Within r2SCAN, LaAu2 (I4/mmm) is found to have a volume of the conventional unit cell (Z = 2) of 143.7 Å³ and a volume per atom of 23.95 Å³.
Within SevenNet-l3i5 (machine-learned potential), tetragonal CaGeN2 (I-42d, No. 122) is found to have a volume of the conventional unit cell (Z = 4) of 216.6 Å³.
Within r2SCAN, orthorhombic KBaNi4P4 (Cmmm, No. 65) is found to have a volume of the conventional unit cell (Z = 2) of 365.4 Å³.
hexagonal Ni2AsSe2 (P63/mmc, No. 194) was studied in rev-vdW-DF2, where its volume of the conventional unit cell (Z = 2) equals 166.9 Å³.
cubic MgPb3O4 (P-43m, No. 215) was studied in AM05, where its volume of the conventional unit cell (8 atoms) equals 150.7 Å³.
tetragonal CoAg2Cu2 (I4/mmm, No. 139) was studied in PET-OMat-S (machine-learned potential), where its volume of the conventional unit cell (10 atoms) equals 140.3 Å³ and its volume per atom equals 14.03 Å³.
baddeleyite-type hafnium(IV) oxide was studied in MACE-MPA-0 (machine-learned potential), where its volume of the conventional unit cell (Z = 4) equals 141.0 Å³.
rhombohedral ScGa2S4 (R-3m, No. 166) was studied in r2SCAN+rVV10, where its volume of the conventional unit cell (hexagonal axes) equals 441.0 Å³ and its number of atoms in the cell equals 21.
Na2Be4(B2O5)(BO3)2 (P1) was studied in B3LYP, where its volume of the conventional unit cell (Z = 8) equals 1640 Å³ and its volume per atom equals 9.760 Å³.
TiCoSi (Pnma) was studied in PET-OMAD-S (machine-learned potential), where its volume of the conventional unit cell (12 atoms) equals 151.6 Å³ and its volume per atom equals 12.63 Å³.
hexagonal NbMo3S8 (P-6m2, No. 187) was studied in rev-vdW-DF2, where its volume of the conventional unit cell equals 217.8 Å³, its number of formula units Z equals 1 and its volume per atom equals 18.15 Å³.
Within PBEsol, orthorhombic Cu2Au2In5Sn3 (Fmm2, No. 42) is found to have a volume of the conventional unit cell of 1074 Å³ and a number of atoms in the cell of 48.
Within r2SCAN, cubic triberyllium dinitride (Ia-3, No. 206) is found to have a volume of the conventional unit cell (80 atoms) of 534.4 Å³ and a volume per atom of 6.680 Å³.
Ba2Cu2HfSe5 (C2/m) was studied in r2SCAN+rVV10, where its volume of the conventional unit cell (Z = 2) equals 491.8 Å³.
Within r2SCAN+rVV10, hexagonal Y3Ni4I (P-6m2, No. 187) is found to have a volume of the conventional unit cell of 164.7 Å³ and a number of formula units Z of 1.
trigonal YAlTeO6 (P-31c, No. 163) was studied in r2SCAN, where its volume of the conventional unit cell equals 213.5 Å³, its number of atoms in the cell equals 18 and its volume per atom equals 11.86 Å³.
Within r2SCAN+U, tetragonal YAgCr2O8 (I-4m2, No. 119) is found to have a volume of the conventional unit cell (Z = 2) of 320.4 Å³ and a volume per atom of 13.35 Å³.
Within PET-MAD-S 1.6 (machine-learned potential), half-Heusler HfRuSb is found to have a volume of the conventional unit cell of 249.2 Å³, a number of formula units Z of 4 and a volume per atom of 20.77 Å³.
YCuMo2O8 (P-1) was studied in PBEsol, where its volume of the conventional unit cell equals 150.6 Å³ and its number of atoms in the cell equals 12.
tetragonal Sn2Ge2Se3Te (P4/mmm, No. 123) was studied in r2SCAN, where its volume of the conventional unit cell (8 atoms) equals 208.1 Å³.
Within PBE, monoclinic Pb3GeSi8 (Cm, No. 8) is found to have a volume of the conventional unit cell (Z = 2) of 618.2 Å³.
Within r2SCAN, tetragonal TaV2O6 (P42/mnm, No. 136) is found to have a volume of the conventional unit cell (18 atoms) of 189.5 Å³.
Within MACE-MPA-0 (machine-learned potential), In2GaAs3 (Cm) is found to have a volume of the conventional unit cell (24 atoms) of 666.7 Å³.
Within r2SCAN, rhombohedral Ti2AlC (R3m, No. 160) is found to have a volume of the conventional unit cell (hexagonal axes, Z = 3) of 166.3 Å³.
TbSCl (P4/nmm) was studied in r2SCAN, where its volume of the conventional unit cell (6 atoms) equals 127.3 Å³.
IrSn (Pm-3m) was studied in OFR2, where its volume of the conventional unit cell equals 34.35 Å³ and its number of formula units Z equals 1.
orthorhombic diindium trioxide (Pnma, No. 62) was studied in r2SCAN, where its volume of the conventional unit cell equals 237.2 Å³, its number of formula units Z equals 4 and its volume per atom equals 11.86 Å³.
Within r2SCAN+rVV10, rock-salt magnesium monosulfide is found to have a volume of the conventional unit cell (Z = 4) of 139.8 Å³.
tetragonal KLiZnS2 (I-4m2, No. 119) was studied in PBEsol, where its volume of the conventional unit cell (Z = 2) equals 198.2 Å³ and its volume per atom equals 19.82 Å³.
Within SevenNet-0 (machine-learned potential), cubic InAuSb (F-43m, No. 216) is found to have a volume of the conventional unit cell of 312.1 Å³, a number of atoms in the cell of 12 and a volume per atom of 26.01 Å³.
Within PBEsol, orthorhombic lithium orthoantimonate (Pmn21, No. 31) is found to have a volume of the conventional unit cell (16 atoms) of 181.8 Å³ and a volume per atom of 11.37 Å³.
Within PBEsol, gamma-Nb4N3 is found to have a volume of the conventional unit cell of 163.3 Å³ and a number of formula units Z of 2.